Computed values

At the r2SCAN+U level, CaV₂(P₂O₇)₂ (space group No. 2) shows an elastic stiffness C24 of -1.9 GPa, an elastic stiffness C25 of -32.4 GPa, an elastic stiffness C26 of 0.2 GPa, an elastic stiffness C34 of -11.1 GPa, an elastic stiffness C35 of -12.8 GPa and an elastic stiffness C36 of 18.2 GPa.

At the PBEsol+U level, MgV₂O₄ (space group No. 88) shows an ε_inf of 5.29, an ε_ionic of 6.95, a n of 2.30, a birefringence magnitude of 0.133, a sub-bandgap reflectance of 0.155 and a clamped-ion polarisability of 10.5 Å³ per formula unit.

At the HSE06 level, electrons in LiSmCu2P2 (space group P-3m1) shows a thermopower S with 1e+18 carriers/cm³ at 900 K of -14 μV K⁻¹, a thermopower S with 1e+19 carriers/cm³ at 900 K of -15 μV K⁻¹, a thermopower S with 1e+20 carriers/cm³ at 900 K of -20 μV K⁻¹ and a thermopower S with 1e+21 carriers/cm³ at 900 K of -39 μV K⁻¹.

According to r2SCAN, SrPdF₆ (space group No. 148) has an electric field gradient V_zz at Sr of 0.24 ×10²¹ V/m², an EFG asymmetry (Sr) of 0.00, a magnitude of e²qQ/h at the Sr site of 1.78 MHz, a Sr NQR frequency ν_NQR (highest line) of 0.296 MHz, an electric field gradient V_zz at F of 21.3 ×10²¹ V/m² and an EFG asymmetry (F) of 0.21.

At the PET-MAD-S 1.6+D3(BJ) (machine-learned potential) level, stannic sulfide (space group No. 166) ((0001) in-plane biaxial strain of -0.8%) shows a min. optical phonon freq. at Γ (imag. as negative) of 23.38 cm^-1.

At the r2SCAN+rVV10 level, MoPt₃Si₅ (space group No. 156) shows a volume per atom of 16.1 Å^3/atom.

According to r2SCAN, the (V_Zr–Hᵢ) defect complex in monoclinic zirconium(IV) oxide (space group No. 14) (remark: v_Zr can rearrange into a lower defect) has a binding energy of the complex (V_Zr⁴⁻ + Hᵢ⁺ → (V_Zr-Hᵢ)³⁻, positive if bound) of 2.29 eV.

At the r2SCAN level, Zr2ZnGa2 (space group Fdd2) shows an imaginary part of the interband dielectric function at 0.5 eV of 43, an imaginary part of the interband dielectric function at 0.75 eV of 26, an imaginary part of the interband dielectric function at 1 eV of 32, an imaginary part of the interband dielectric function at 1.25 eV of 28, an imaginary part of the interband dielectric function at 1.5 eV of 22 and an imaginary part of the interband dielectric function at 2 eV of 17.

According to r2SCAN+U, Mn(BF₄)F (space group No. 15) has a volume per atom of 13.1 Å^3/atom.

According to r2SCAN, amorphous B₈Ni₇Si₂₃Ta₆₂ (remark: a learned potential made the glass) has a harmonic specific heat at 500 K of 0.193 J g⁻¹ K⁻¹ and a harmonic specific heat at 600 K of 0.196 J g⁻¹ K⁻¹.

According to r2SCAN, BaGaAlO₄ (space group No. 5) has a Fröhlich polaron constant α of conduction electrons of 2.99, a conduction-band polaron binding energy of 135 meV, an effective mass of the electron polaron of 0.80 m₀, a Fröhlich α (holes) of 7.49 and an average longitudinal optical (LO) phonon energy of 43 meV.

According to r2SCAN, VAlB₄ (space group No. 71) has a formation enthalpy of -0.39 eV per atom.

According to r2SCAN, AgNiSe2 (space group R-3m) has a 450 nm reflectance of 42 %, a 550 nm reflectance of 50 %, a 633 nm reflectance of 54 % and a 650 nm reflectance of 54 %.

According to r2SCAN, Hf5Co4Pt (space group P4/mmm) has a nearest-neighbour Hf–Co distance of 2.75 Å and a nearest-neighbour Hf–Pt distance of 2.85 Å.

According to r2SCAN, Mn₃CrTe₄ (space group No. 164) has a volume per atom of 24.0 Å^3/atom.

According to r2SCAN, La₃Mg₇Tl₄ (space group No. 71) has a bulk resistivity at room temperature of 59.8 μΩ-cm.

According to r2SCAN + SOC, electrons in half-Heusler TbNiSb (space group F-43m) (remark: The undoped crystal's own electrons and holes change the coefficient by 10 μV/K or more up to 10¹⁹ per cm³ at 600 K and up to 10²⁰ at 900 K, and the second set's often at heavier doping and lower temperature too. Those values, of which some even have their sign reversed, hang on the gap, and on giving electrons and holes the same relaxation time. In the DFT code and without spin-orbit coupling, HSE06 gives these bands a gap of 0.47 eV) has a peak thermoelectric power factor per relaxation time at 300 K of 23 ×10¹⁰ W/(m K² s), a peak thermoelectric power factor per relaxation time at 600 K of 58 ×10¹⁰ W/(m K² s) and a peak thermoelectric power factor per relaxation time at 900 K of 97 ×10¹⁰ W/(m K² s).

According to r2SCAN with HSE06 band edges, Y on Mg's site in rutile MgF2 (space group P42/mnm) (in the growth that favours it most) (remark: further charges may be stable) has an E_form (E_F at midgap) of -1.11 eV.

According to r2SCAN+rVV10, Rb3CuHg2Cl8 (space group P-3m1) has a ΔE_hull of 72 meV/atom, an atomization energy per atom of 2.74 eV per atom, a ρ of 4.10 g/cm^3 and a ΔH_f (incl. SOC) of -1.406 eV per atom.

According to r2SCAN, FePt₃Zn₂ (space group No. 123) has a log-log slope of magnetic moment versus volume of 0.30 and a bulk modulus of elasticity of 197 GPa.

At the r2SCAN level, Y3NiHfN5 (space group P21/c) shows a ρ of 7.53 g/cm^3, an energy relative to the most stable decomposition products of -6 meV/atom and an atomization energy per atom of 6.36 eV per atom.

At the r2SCAN level, TiNbCo₆ (space group No. 187) (remark: doubtful: the average over energy may be far from the value at the Fermi level itself, and can even change the other way) shows a N(E) within ~0.4 eV of E_F of 1.047 states/eV per atom.

According to SOGGA, Pb₂Zn₃S₂Se₃ (space group No. 160) has a theoretical band gap of 0.54 eV.

According to GAM, Ni3InAl2 (space group P4/mmm) has a N(E) within ~0.2 eV of E_F of 0.372 states/eV per atom.

According to r2SCAN+rVV10, Ba2SiS4 (space group Ama2) has an average Bader charge of Ba of 1.51 e, an average Bader charge of Si of 2.68 e and an average Bader charge of S of -1.42 e.

At the r2SCAN level, Al₄GaN₅ (space group No. 71) ((001) in-plane biaxial strain of -2.4%) shows a min. optical phonon freq. at Γ (imag. as negative) of 179.4 cm^-1, an orientationally averaged electronic relative permittivity ε_r,∞ of 5.027 and a directionally averaged long-wavelength refractive index of 2.242.

According to HSE06, hexagonal dysprosium indate (remark: 4f moments left out) has a net magnetization of 0.00 μB/atom.

According to r2SCAN+rVV10, rhombohedral Ti₂O₃ (011̄2) on a TaN (101̄1) (P6̄2m) substrate has a W_sep of 1.97 J m-2, a shortest film–substrate distance of 2.05 Å and a contact potential V_c of -1.19 eV.

At the HSE06 level, F_O in strontium orthogermanate (space group No. 70) shows a (+/-) transition level above the valence band of 3.86 eV and a (+/-) transition level below the conduction band of 1.37 eV.

According to HSE06, Sn₄Si₉C (space group No. 8) has a volume per atom of 21.6 Å^3/atom.

At the r2SCAN+rVV10 level, Fr₂TlBiCl₆ (space group No. 14) shows a ΔE_hull of 12 meV/atom, a ρ of 4.94 g/cm^3 and a ΔH_f (incl. SOC) of -1.643 eV per atom.

According to r2SCAN, Sr₆Ga₅ (space group No. 71) has a shear modulus G of 17.5 GPa, an elastic modulus of 43.3 GPa, a Poisson ratio (ν) of 0.24, a ρ of 4.12 g/cm^3 and a bulk modulus of elasticity of 27.4 GPa.